Simulation summary

Formula	Space group	System	Theory	Result
Ge₂O₃F₂	P1̄	at 600 K	DFT-r2SCAN	κL along a 4.0 W/m-K; κph ∥ b 4.7 W/m-K; c-axis phonon thermal conductivity kph 4.1 W/m-K
K2NiF4-type Ca₂SiO₄	I4/mmm	at 300 K	DFT-r2SCAN	κ_lat 16 W/m-K; isotopically pure lattice thermal conductivity 17 W/m-K; lattice thermal conductivity at a crystallite size of 100 nm 11 W/m-K; lattice component of thermal diffusivity 5.8 mm²/s; isochoric heat capacity per unit volume 2.85 MJ/(m³ K); heat-capacity-weighted anharmonic phonon linewidth as a percentage of frequency 1.6
Li₄P₂O₇	P1̄	at 600 K	DFT-r2SCAN	κL along a 3.0 W/m-K; κph ∥ b 2.8 W/m-K; c-axis phonon thermal conductivity kph 3.1 W/m-K
BaSn₃S₆	P2₁/m	at 300 K	r2SCAN+rVV10	κ_lat 1.3 W/m-K; isotopically pure lattice thermal conductivity 1.3 W/m-K; lattice thermal conductivity at a crystallite size of 100 nm 0.96 W/m-K; lattice component of thermal diffusivity 0.81 mm²/s; isochoric heat capacity per unit volume 1.58 MJ/(m³ K); heat-capacity-weighted anharmonic phonon linewidth as a percentage of frequency 4.5